Simulation summary

compound; space group; system; theory; remark; result
tetragonal SrTiO3; -; Ca interstitial migration, q=+2; RPA+ on r2SCAN's orbitals; this method missed its lab check; E_m (3D) 1.51 eV
zinc-blende BN; -; Ga–vacancy pair moving on the B sublattice, q=-3; r²SCAN; -; "E_m (3D) 3.30 eV; max. E_TS over solute jumps 0.76 eV"
cubic Dy2 O3; #206; migration of the Dy vacancy, ion charge: 3, path: the easiest; r2SCAN on a learned potential's paths; -; activation energy for migration 2.55 eV
hexagonal Ti5Si3; -; migration of the Ti vacancy, path: the easiest; r2SCAN on a learned potential's paths; -; activation energy for migration 1.56 eV
YF3; Pnma; S migration by the interstitial mechanism, orthorhombic, charge -2; r²SCAN; -; "energy barrier for migration within the (1 0 0) plane 1.15 eV; migration barrier ΔE_m in all three dimensions (upper limit) 1.24 eV"
rhombohedral LaAlO3; -; Ag interstitial migration, q=+2, unpaired electrons: 1; r²SCAN; this method missed its lab check; E_m (3D) 1.87 eV
Cd1 Te1; -; Ca interstitial migration, q=+2; HSE06; -; E_m (3D) 1.09 eV
monoclinic ZrO2; -; Ni interstitial migration, q=0; RPA+ on HSE06's orbitals; this method missed its lab check; (1 0 0) in-plane migration barrier 1.83 eV
bixbyite Sc2O3; -; Ti interstitial migration, q=+4; r²SCAN; "r2SCAN's barrier changed by -0.44 eV from the smaller supercell to the larger, so it may not be converged in the cell's size; In r2SCAN a form with the displaced host atom further from the guest, or the host further rearranged, lies up to 0.1 eV below the lowest compact form"; E_m (3D) 1.69 eV
SiC; -; Ge migration by the interstitial mechanism, 3C, charge +4; HSE06; this method missed its lab check; E_m (3D) 4.10 eV
orthorhombic Ba1 O4 Y2; #62; Ba interstitial migration, ion charge: 2, path: the easiest; HSE06 on a learned potential's paths; -; activation energy for migration 1.10 eV
tetragonal PbTiO3; P4mm; Pb migration by the vacancy mechanism, charge: 2, path: the easiest; r2SCAN on a learned potential's paths; -; activation energy for migration 2.27 eV